tellurium (Te) (#152), at 2 GPa by PBEsol (remark: doubtful: two programs disagree under PBEsol) => in-plane (⊥ c) coefficient of linear thermal expansion at 300 K 11.63 ppm/K, CTE ∥ c at 300 K 5.641 ppm/K [experiment: Te (P3121) at ambient pressure: linear thermal expansion coefficient 27 10⁻⁶/K (in the basal plane, 293 to 333 K); Te (trigonal, P3121) at ambient pressure: linear thermal expansion coefficient -1.6 10⁻⁶/K (single crystal, along c, 293 to 373 K)]